First-principles data

compound  method  remark  electron injection barrier [eV]  hole injection barrier [eV]  experiment
D0a TaNi₃(010)/half-Heusler ZrCoBi(110)  r2SCAN+rVV10 with HSE06 band edges  this method failed a lab check: a barrier's change between two metals on one substrate  0.669  0.626  -
hexagonal Dy(10-10)/cubic GaAs(100)  r2SCAN+rVV10 with HSE06 band edges  this method failed a lab check: a barrier's change between two metals on one substrate; 4f levels left out  0.70  0.61  Dy on GaAs: Schottky barrier for electrons 0.85 eV (single crystal, (100) face, n-type, I-V)
Zr₅Te₄/diamond(001) stack  r2SCAN with HSE06 band edges  this method failed its lab check  3.90  1.39  -
ScAu/GaN(000-1) stack  r2SCAN with HSE06 band edges  this method failed its lab check  0.22  2.93  -